We ran LDA on CoSn₄ [I4₁/acd, No. 142] and found that its DOS within ~0.4 eV of E_F is 0.499 states/eV per atom.
When Pd₂BiSbAs₂ [P2₁, No. 4] is calculated with PBEsol, the DOS within ~0.4 eV of E_F is 0.363 states/eV per atom.
When Ba₆AlGa₃Ge₂Si₂ [P1, No. 1] is calculated with r2SCAN, the DOS within ~0.4 eV of E_F is 0.392 states/eV per atom and the Ba₃Al₂GeSi–Ba₃Ga₂GeSi mixing energy (C2/c endmembers as reference) is -1.267 meV per atom.
We ran r2SCAN on Sc₈C₂N₂Se₃S [C2/m, No. 12] (ε_biax = -4.5% in the (001) plane) and found that its DOS within ~0.4 eV of E_F is 0.248 states/eV per atom, its strain energy E_s is 63.15 meV per atom and its mean in-plane stress σ_∥ (positive = tensile) is -15.19 GPa.
When a neutral vacant Si site (Va(Si)) in KEuSiS₄ [P2₁/m, No. 11] (cell size N_atoms = 28) is calculated with PBEsol, the DOS within ~0.4 eV of E_F is 1.178 states/eV per atom, the spin polarization around the Fermi energy is 85.52 %, the total magnetization of the cell is 24.65 Bohr magnetons and the maximum atom-resolved spin moment is 6.520 Bohr magnetons.
When a neutral vacant Rh site (Va(Rh)) in MgTaRh₂ [I4/mmm, No. 139] (cell size N_atoms = 32) is calculated with BEEF-vdW, the DOS within ~0.4 eV of E_F is 0.463 states/eV per atom.
We ran PBEsol on Ti₅Cr [P6̄2m, No. 189] and found that its DOS within ~0.4 eV of E_F is 1.423 states/eV per atom, its spin polarization around the Fermi energy is 12.45 % and its maximum atom-resolved spin moment is 1.573 Bohr magnetons.
When MoPt4 [I4/m] is calculated with r²SCAN+SOC, the DOS within ~0.4 eV of E_F is 0.813 states/eV per atom.
We ran PBEsol on Y2Co4SiGe [C2/m] (2 + 2 superlattice) and found that its DOS within ~0.4 eV of E_F is 0.742 states/eV per atom, its spin polarization around the Fermi energy is -8.26 % and its maximum atom-resolved spin moment is 0.277 Bohr magnetons.
We ran PBEsol on Zr3Pd2Ni2Bi2As2 [Pm] (on the lattice of Zr3Pd2Ni2Bi2Sb2) (remark: doubtful: a control may not isolate what it is meant to, or may not be quite as described) and found that its DOS within ~0.4 eV of E_F is 0.500 states/eV per atom.
When Ru₄FeAl₃ [P4/mmm, No. 123] is calculated with r2SCAN, the DOS within ~0.4 eV of E_F is 0.622 states/eV per atom and the maximum atom-resolved spin moment is 2.819 Bohr magnetons.
We ran MS-PBEl on CdSnSe₂ [P4/mmm, No. 123] and found that its DOS within ~0.4 eV of E_F is 0.174 states/eV per atom and its CdSe–SnSe mixing energy (Fm3̄m endmembers as reference) is 7.864 meV per atom.
When a Na dopant on an Ag site (Na(Ag)) in CuAl2-type AgIn₂ (doped with 12.5% sodium) is calculated with LDA, the DOS within ~0.4 eV of E_F is 0.396 states/eV per atom.
When Fe₃AlGe₂ [Cmmm, No. 65] is calculated with r2SCAN, the DOS within ~0.4 eV of E_F is 0.443 states/eV per atom, the spin polarization around the Fermi energy is -20.42 %, the highest Gamma-point phonon wavenumber of the calculated cell is 385.6 cm^-1 and the maximum atom-resolved spin moment is 2.232 Bohr magnetons.
We ran r²SCAN+D3(BJ) on a neutral Se vacancy (site 2 of 9) in Pt5SSe9 [P3m1] (60-atom cell) and found that its DOS within ~0.4 eV of E_F is 0.221 states/eV per atom.
When NbC [P6̄m2, No. 187] is calculated with AM05, the DOS within ~0.4 eV of E_F is 0.763 states/eV per atom.
When a neutral Sn-on-Sc antisite (Sn(Sc)) in YScSn [P4/nmm, No. 129] (cell size N_atoms = 24) is calculated with PBEsol, the DOS within ~0.4 eV of E_F is 1.046 states/eV per atom.
When SrCu₅ [F4̄3m, No. 216] is calculated with PBEsol+D3(BJ), the DOS within ~0.4 eV of E_F is 0.474 states/eV per atom.
We ran rVV10 on In₂Sb₂Te₅Se [Pm, No. 6] and found that its DOS within ~0.4 eV of E_F is 0.257 states/eV per atom, its highest Gamma-point phonon wavenumber of the calculated cell is 155.9 cm^-1 and its InSbTe₃–InSbSe₃ mixing energy (R3m endmembers as reference) is 0.262 meV per atom.
We ran PBEsol on a neutral Nb-on-Co antisite (Nb(Co)) in TiNbMoCo [F4̄3m, No. 216] (cell size N_atoms = 32) and found that its DOS within ~0.4 eV of E_F is 0.736 states/eV per atom, its total magnetization of the cell is 0.000 Bohr magnetons and its maximum atom-resolved spin moment is 0.000 Bohr magnetons.
We ran HSE06 on Ti₂Nb₈Ge₃Si₃ [P1, No. 1] and found that its DOS within ~0.4 eV of E_F is 0.485 states/eV per atom.
When Rh₂AgGe [P4/mmm, No. 123] (P4/mmm ordering, 67% unlike pairs) is calculated with HISS+SOC, the DOS within ~0.4 eV of E_F is 0.361 states/eV per atom.
We ran TASK on V3Pd7 [C2/m] (spins alternating (010) planes) and found that its DOS within ~0.4 eV of E_F is 1.019 states/eV per atom and its maximum atom-resolved spin moment is 2.352 Bohr magnetons.
When a Pb dopant on a Sb site (Pb(Sb)) in half-Heusler ZrRuSb (1 of 8 replaced) is calculated with PBEsol, the DOS within ~0.4 eV of E_F is 1.099 states/eV per atom.
When Cr10SnGe [Cmmm] (1 + 1 superlattice) is calculated with MGGAC, the DOS within ~0.4 eV of E_F is 0.589 states/eV per atom.
We ran HSE06+D3(BJ) on C₁₀H₆Br₂AgI₄N₂ [P1̄, No. 2] (P = 1 GPa) (remark: doubtful: the average over energy may be far from the value at the Fermi level itself, and can even change the other way) and found that its DOS within ~0.4 eV of E_F is 0.113 states/eV per atom.
We ran PBEsol on V₃Pt₄Ni [Pmmm, No. 47] and found that its DOS within ~0.4 eV of E_F is 1.021 states/eV per atom.
When Sc₃Ti₅N₈ [R3̄m, No. 166] is calculated with PBEsol, the DOS within ~0.4 eV of E_F is 0.344 states/eV per atom.
We ran AM05 on a neutral vacant Ag site (Va(Ag)) in TiAg₂Al₉ [P4/mmm, No. 123] (cell size N_atoms = 48) and found that its DOS within ~0.4 eV of E_F is 0.414 states/eV per atom.
We ran HSE12+SOC on HfNb3In2 [P1] (-1% biaxial strain in the (001) plane) and found that its DOS within ~0.4 eV of E_F is 0.489 states/eV per atom.
When Li2Tl [Cmcm] is calculated with HSEsol, the DOS within ~0.4 eV of E_F is 0.250 states/eV per atom.
When In6N3S2O [C2/m] is calculated with r²SCAN+rVV10, the DOS within ~0.4 eV of E_F is 0.242 states/eV per atom.